Calculated properties

Formula; Space group; Theory; Result
Nb6MnSn; Pm-3, No. 200; r²SCAN; "mean Bader charge on niobium atoms 0.25 e; mean Bader charge on manganese atoms -0.43 e; mean Bader charge on tin atoms -1.05 e"
ZrCu2Zn20; Fd-3m, No. 227; r²SCAN; "mean Bader charge on zirconium atoms 1.38 e; mean Bader charge on copper atoms -0.32 e; mean Bader charge on zinc atoms -0.04 e"
Sr3Ag3Zn; C2/m; r²SCAN; "mean Bader charge on strontium atoms 1.30 e; mean Bader charge on silver atoms -1.17 e; mean Bader charge on zinc atoms -0.39 e"
Ba8NSe3S3; R-3m, No. 166; r2SCAN+rVV10; "mean Bader charge on barium atoms 1.38 e; mean Bader charge on nitrogen atoms -1.88 e; mean Bader charge on selenium atoms -1.44 e; mean Bader charge on sulfur atoms -1.48 e"